crystal  symmetry  case  method  remark  result
S2 Te1 Tl6  P31m, no. 157  -  r2SCAN+rVV10  -  hole mass (in the ab plane) 2.6 m_e; hole mass (along c) 0.19 m_e
Ti5ON4  Immm  -  PBEsol with the coupling to phonons  -  Sommerfeld coefficient γ 23.03 mJ/(mol K²)
magnesium technetium hydride Mg3TcH7  P6_3/mmc, no. 194  -  r2SCAN  -  electron effective mass 1.20 m_e
KMnAsCl6  P312  -  HSE06  -  sizes of the largest moments within atomic spheres (Mn) 4.49 μB
Al1 Ge1 S3 Tl1  P2_1/m, no. 11  N incorporated on the S sublattice, Wyckoff site 2e at 0.64, 0.25, 0.4, growth conditions giving the lowest defect formation energy  r2SCAN with HSE06 band edges  -  formation energy with Fermi level at valence band top (charge 0) 1.77 eV; formation energy with Fermi level at valence band top (charge -1) 1.78 eV
O1 Se1 Ti1(100) surface  I4/m, no. 87  -  r2SCAN+rVV10  -  surface energy 0.48 J/m2
Sr2NiAl2Ga  P-6m2  -  PBEsol  -  volume 24.3 Å³/atom
HfMn2Si2  I4/mmm  -  r2SCAN  metallic, and in good metals electrons carry most of the heat  electronic thermal conductivity by Wiedemann Franz at 300 K (PBEsol) 49 W/(m K); bulk over shear modulus 1.80; longitudinal sound speed 5.96 km/s; transverse sound speed 3.37 km/s; mean sound speed 3.75 km/s; Debye temperature 461 K; minimum lattice thermal conductivity 1.2 W/(m K)
PtGeO4  C2/m  at 600 K  r2SCAN+rVV10  -  median free path (heat carriers) 45 nm; median speed (heat carriers) 4.0 km/s; median lifetime (heat carriers) 12 ps
cesium yttrium uranium selenide Cs3YU2Se6  C2/m, no. 12  -  r2SCAN+rVV10  -  volume 33.3 Å³/atom
platinum aluminum germanide Pt5Al2Ge  Pbam, no. 55  -  r2SCAN  -  colour CIELAB (L*) 79; colour CIELAB (a*) 1; colour CIELAB (b*) 4; colour CIELAB (C*) 4
N in place of Si at the interface of TiSi(010) on Si(110)  -  1.59×10¹⁴ per cm²  r2SCAN  another sort of site lies lower; a nearly equal site gives another shift; an idealized interface; this method failed its lab check  shift of the electron barrier (doped less clean) 0.37 eV
Tutton salt Tl2Mg(SO4)2·6H2O  -  -  r2SCAN  -  hydrostatic bulk modulus 27.0 GPa
Pm-3m YPt3(110) on P-4m2 InGaP2(100) [zincblende (110)]  -  -  r2SCAN+rVV10  this method failed a lab check: work of separation  work of separation 3.26 J/m²
κ-Zr9Mo4O3  -  -  r2SCAN  -  bulk modulus 165 GPa
Au2 Cu1 Mg2 Sc2 Zn1  P-4m2, no. 115  -  r2SCAN  -  formation energy -0.53 eV/atom